ScIn2AlN4 (Cmmm), -3% uniaxial strain along [001], other dimensions held; TASK; calculated band gap 1.85 eV
CuMg3Pt2 (Cmmm, no. 65); r2SCAN; C44 80.5 GPa; C55 81.5 GPa; C66 9.8 GPa
MoO6SrU (C2/c, no. 15); r2SCAN+U; splitting between the top valence band and the next same-spin band 0.00 eV
Au4La5YZn2 (I4mm, no. 107); r2SCAN; D(E) averaged from about 0.4 eV below to about 0.4 eV above E_F 0.805 states/eV per atom